Simulation summary

BaP<sub>8</sub> [P-1, No. 2] by r2SCAN meta-GGA => electron effective mass m<sub>n</sub>* (density of states) 1.2 m_e, effective density of states for electrons at room temperature 3.2e+19 cm^-3, energy distance from the lowest conduction band to the next 0.17 eV, valence-band hole effective mass 0.89 m_e, hole DOS mass m<sub>dh</sub> 1.6 m_e, valence band effective density of states N<sub>v</sub> at room temperature 5.1e+19 cm^-3